crystal; symmetry; method; remark; result
ordered Cs₀.₂₅K₀.₂₅Na₀.₅Li₃SiO₄; I4/m, no. 87; DFT-r2SCAN; -; "vibrational entropy S_vib at T = 50 K 9.9 J/(mol K); vibrational entropy S_vib at T = 100 K 36.9 J/(mol K); vibrational entropy S_vib at T = 200 K 98.1 J/(mol K); vibrational entropy S_vib at T = 298 K 154.8 J/(mol K); vibrational entropy S_vib at T = 600 K 282.6 J/(mol K); vibrational entropy S_vib at T = 1000 K 389.7 J/(mol K)"
CuFeO(PO₄); Pnma, no. 62; r2SCAN+U; -; "vibrational entropy S_vib at T = 50 K 6.4 J/(mol K); vibrational entropy S_vib at T = 100 K 30.4 J/(mol K); vibrational entropy S_vib at T = 200 K 85.6 J/(mol K); vibrational entropy S_vib at T = 298 K 134.4 J/(mol K); vibrational entropy S_vib at T = 600 K 245.6 J/(mol K); vibrational entropy S_vib at T = 1000 K 340.0 J/(mol K)"
Zr₃B₄; Immm, no. 71; r2SCAN, harmonic, at constant volume; -; molar heat capacity at constant volume at 298 K (harmonic, r²SCAN) 126.7 J/(mol K)
non-crystalline 25.9Al₂O₃–18B₂O₃–31.7SiO₂–24.5GeO₂ (mol%); -; r2SCAN+rVV10; a learned potential made the glass; "vibrational entropy at 300 K 1.79 k_B per atom; zero point energy E_ZP 101 meV atom⁻¹"